DFT results

When hexagonal AgCuSn₂ in P-6m2 is calculated with PET-OMat-S (machine-learned potential), the volume of the conventional unit cell is 174.0 Å³, the number of formula units Z is 2 and the volume per atom is 21.75 Å³.

When cubic KBaSb in F-43m is calculated with r2SCAN+rVV10, the volume of the conventional unit cell is 550.3 Å³, the number of formula units Z is 4 and the volume per atom is 45.86 Å³.

We ran DFT (LDA) on NaCl-type cesium bromide and found that its unit-cell volume is 343.6 Å³, its number of atoms in the cell is 8 and its volume per atom is 42.95 Å³.

We ran DFT (LDA) on VPtS4 in P2/m and found that its unit-cell volume (6 atoms) is 100.6 Å³.

When orthorhombic ZrTa₂C₃ in Immm is calculated with revTPSS, the unit cell volume (12 atoms) is 138.6 Å³.

When TiTaCo2 in P4/mmm is calculated with DFT (PBE), the unit cell volume (Z = 1) is 54.02 Å³.

When tetragonal CaPt₄Ga₂ in P4₂/mnm is calculated with DFT (r2SCAN), the unit-cell volume is 240.8 Å³ and the number of atoms in the cell is 14.

When orthorhombic InCuHfSe₃ in Cmcm is calculated with PET-OMat-S (machine-learned potential), the volume of the unit cell is 567.9 Å³ and the number of atoms in the cell is 24.

We ran r2SCAN+U on monoclinic sodium manganese dioxide (NaMnO₂) in Cm and found that its unit cell volume is 87.60 Å³ and its number of formula units Z is 2.

When tetragonal potassium tetrafluoroargentate(III) (KAgF₄) in I4/mcm is calculated with DFT (r2SCAN), the volume of the conventional unit cell (Z = 4) is 394.6 Å³ and the volume per atom is 16.44 Å³.

When Ti4NiAg in Cmmm is calculated with r2SCAN+rVV10, the volume of the conventional unit cell is 188.0 Å³ and the number of atoms in the cell is 12.

When rhombohedral Sc₂CoCrO₆ in R-3 is calculated with DFT (PBEsol), the unit cell volume (hexagonal axes) is 297.8 Å³ and the number of atoms in the cell is 30.

When tetragonal Zr₂Tl in I4/mmm is calculated with DFT (r2SCAN), the unit cell volume is 138.2 Å³ and the number of formula units Z is 2.

We ran DFT (r2SCAN) on monoclinic ordered ZnSn₀.₇₅Si₀.₂₅P₂ in C2 and found that its unit-cell volume (32 atoms) is 691.7 Å³.

We ran DFT (PBEsol) on GaAl2N3 in P3m1 and found that its conventional cell volume (Z = 1) is 64.66 Å³.

We ran SevenNet-l3i5 (machine-learned potential) on YSc2GaN4 in I4/mmm and found that its cell volume (16 atoms) is 192.8 Å³.